DFT results

Pm-3m MgAg(100) on I4/mmm NbGa3(112) by r2SCAN+rVV10 -> work of separation 2.17 J/m2, shortest interatomic distance across the interface 2.58 Å, work function difference (MgAg minus NbGa3) -0.142 eV
orthorhombic TiGe2(010) on trigonal ZrS2(0001) by r2SCAN+rVV10 (remark: this method failed a lab check: work of separation) -> work of separation 0.41 J/m2
Im-3m Na(100) on Pm-3m Ti3InN(100) by r2SCAN+rVV10 -> work of separation 0.929 J/m2, shortest interatomic distance across the interface 3.24 Å, work function difference (Na minus Ti3InN) -1.66 eV
cubic ZnS(110) on tetragonal Ba2ZrS4(001) by r2SCAN+rVV10 -> work of separation 0.462 J/m2, shortest interatomic distance across the interface 2.35 Å, interface dipole potential step ΔV 1.54 eV
cubic HoNiSb(110) on tetragonal CuInSe2(101) by r2SCAN+rVV10 -> work of separation 1.43 J/m2, shortest interatomic distance across the interface 2.36 Å, interface dipole potential step ΔV -1.04 eV
rhombohedral PdCoO2(01-12) on hexagonal CuScO2(10-10) by r2SCAN+rVV10 (remark: this method failed a lab check: work of separation) -> work of separation 1.26 J/m2
orthorhombic TiGe2(010) on cubic CoSi2(111) by r2SCAN+rVV10 -> work of separation 2.08 J/m2, shortest interatomic distance across the interface 2.28 Å, work function difference (TiGe2 minus CoSi2) -0.53 eV
monoclinic CuAl(001) on tetragonal BaTiO3(100) by r2SCAN+rVV10 (remark: this method failed a lab check: work of separation) -> work of separation 2.32 J/m2
monoclinic LuNbO4(110) on orthorhombic SrCaSi(101) by r2SCAN+rVV10 -> work of separation 1.83 J/m2, shortest interatomic distance across the interface 2.35 Å, interface dipole potential step ΔV -0.47 eV
hexagonal Tc(0001) on monoclinic ZnWO4(010) by r2SCAN+rVV10 (remark: this method failed a lab check: work of separation) -> work of separation 1.49 J/m2
tetragonal Zr3Si(100) on tetragonal Hf5Te4(100) by r2SCAN+rVV10 -> work of separation 1.89 J/m2, shortest interatomic distance across the interface 2.63 Å, work function difference (Zr3Si minus Hf5Te4) 0.248 eV
orthorhombic YF3(010) on cubic SiC2N4(100) by r2SCAN+rVV10 -> work of separation 0.78 J/m2, shortest interatomic distance across the interface 1.65 Å, interface dipole potential step ΔV -1.72 eV
I4/mmm RbAgO(100) on R3m MoS2(0001) by r2SCAN+rVV10 -> work of separation 0.17 J/m2, shortest interatomic distance across the interface 3.38 Å, interface dipole potential step ΔV -1.58 eV
cubic Li(100) on cubic Nb3Al2C(100) by r2SCAN+rVV10 -> work of separation 2.27 J/m2, shortest interatomic distance across the interface 2.07 Å, work function difference (Li minus Nb3Al2C) -1.10 eV
orthorhombic GeS(100) on orthorhombic PtF4(110) by r2SCAN+rVV10 -> work of separation 0.93 J/m2, shortest interatomic distance across the interface 1.91 Å, interface dipole potential step ΔV -4.15 eV
cubic ScPd3(110) on orthorhombic Ga(001) by r2SCAN+rVV10 -> work of separation 3.41 J/m2, shortest interatomic distance across the interface 2.45 Å, work function difference (ScPd3 minus Ga) 0.280 eV